Simulation summary

Within r²SCANh, Sr$_{5}$Cu$_{12}$GeSi$_{6}$Se$_{24}$ (C2) is found to have a cell volume V of 2251 Å³, a number of formula units Z of 2 and a volume per atom of 23.45 Å³.
Ag$_{2}$GeS$_{3}$ (Cmc2$_{1}$) was studied in DFT (r2SCAN), where its cell volume V equals 536.6 Å³ and its number of formula units Z equals 4.
TaHfCo$_{3}$Ga (P$\bar{6}$m2) was studied in MACE-MPA-0 (machine-learned potential), where its cell volume V equals 163.1 Å³ and its number of formula units Z equals 2.
Within DFT (r2SCAN), Cu$_{2}$CdSiS$_{4}$ (I$\bar{4}$2m) is found to have a cell volume V of 305.3 Å³ and a number of atoms in the cell of 16.